According to optPBE-vdW, TiPdCu (I4mm, #107) has a volume of the unit cell of 88.20 Å³, a number of formula units Z of 2 and a volume per atom of 14.70 Å³.